Computed values

At the B3LYP level, beta-selenium tetrachloride (remark: it relaxed far from the starting structure) shows a lattice constant a of 24.716 Å, a lattice constant b of 14.501 Å, a lattice constant c of 23.695 Å and a cell angle β of 119.02 degrees. At the r2SCAN level, germanium disulfide (space group #122) shows a Frohlich binding (hole) of 39 meV and a Frohlich binding (electron) of 51 meV. According to PET-MAD-S 1.6 (machine-learned potential), the neutral V_F defect in Cs₂TcF₆ (space group #164) (27-site supercell, all Δμ = 0 relative to the elemental phases) has a defect formation energy of 4.64 eV. According to r²SCAN+rVV10, tetragonal InGaAs₂(001) [zincblende (100)]/tetragonal CdSnAs₂(100), lattice match 4 has a work of separation of 1.71 J/m², a shortest distance across of 2.61 Å and an interface dipole of 0.24 eV. At the r²SCAN + spin-orbit coupling level, Bi₂OSe₂ (space group #129) (remark: The undoped crystal's own electrons and holes change the coefficient by 10 μV/K or more up to 10¹⁹ per cm³ at 600 K and up to 10²⁰ at 900 K, and the second set's often at heavier doping and lower temperature too. Those values, of which some even have their sign reversed, hang on the gap, and on giving electrons and holes the same relaxation time. r2SCAN usually makes a gap too narrow. HSE06 gives these bands a gap of 0.48 eV) shows a undoped conductivity over relaxation time (300 K) of 0.0055 ×10¹⁸ per Ω m s, a undoped conductivity over relaxation time (600 K) of 0.43 ×10¹⁸ per Ω m s and a undoped conductivity over relaxation time (900 K) of 2.2 ×10¹⁸ per Ω m s. At the AM05 level, ordered In₀.₇₅Ga₀.₂₅P₀.₅Sb₀.₅ (space group #160) shows a calculated band gap of 0.00 eV. According to r²SCAN+U, MgFe₂(PO₄)₂(OH)₂·8H₂O (space group #2) has an electron density of states mass of 21 m_e, an effective density of conduction states at 300 K of 2.5e+21 per cm³, a distance to the next conduction band of its spin of 0.04 eV, a hole mass of 3.0 m_e, a hole density of states mass of 5.9 m_e and an effective density of valence states at 300 K of 3.6e+20 per cm³. According to r²SCAN+rVV10, antifluorite Rh₂P(100)/B1 MgO(100) has a shortest distance across of 2.28 Å and an interface dipole of 1.80 eV. At the PBEsol+DMFT level, the Sn_Co defect (6-fold site) in Hf₄Co₇Ge₆ (space group #229) (1 out of 14) shows a largest lasting moment of a d shell in the paramagnet of 0.208 μB and a largest instantaneous moment of a d shell of 1.423 μB. At the r2SCAN level, CeAu2In (space group Fm-3m) shows a bulk modulus of 85 GPa. According to r2SCAN, WPt8 (space group I4/mmm) has a resistivity times mean free path along worst axis of 9.19 ×10⁻¹⁶ Ω m². At the r2SCAN level, Li3NbO4 (space group Pmn21) (remark: signs depend on the cell's orientation) shows a second-harmonic coefficient (d31) of -1.10 pm/V, a second-harmonic coefficient (d32) of -1.05 pm/V and a second-harmonic coefficient (d33) of 0.63 pm/V. At the PBEsol level, CaRu₂S₄O₂ (space group #5) shows an energy of formation of -0.83 eV per atom. According to r2SCAN, MgFe₄As₁₂ (space group #204) has a net moment of 0.00 μB per atom. At the r²SCAN+rVV10 level, CuC₆O₆S₂F₄·6H₂O (space group #2) shows a site moments (Cu) of 0.76 μB. According to r2SCAN, Mg₆Rh₅Ir (space group #71) has a unscreened plasma energy of free electrons of 6.86 eV, a least unscreened plasma energy over polarisations of 6.73 eV, a lowest plasmon of 15.39 eV, a plasmonic quality −ε1/ε2 at 633 nm of 0.68, a sunlight absorbed by an opaque piece of 29 % and a daylight through a 10 nm film of 40 %.